| compound | space group | system | method | result |
|---|---|---|---|---|
| HfMnRu<sub>2</sub> | #123 | - | r2SCAN | EFG V<sub>zz</sub> (Hf) 0.37 ×10²¹ V/m²; hafnium electric field gradient (EFG) asymmetry parameter 0.00; magnitude of the Hf quadrupole coupling constant 30.2 MHz; frequency of the uppermost Hf NQR line 6.47 MHz; EFG V<sub>zz</sub> (Mn) 0.09 ×10²¹ V/m²; manganese electric field gradient (EFG) asymmetry parameter 0.00 |
| Ba<sub>8</sub>Fe<sub>3</sub>GaS<sub>16</sub> | #6 | neutral V<sub>S</sub> defect, S-rich | r²SCAN+rVV10 | energy of formation -0.02 eV |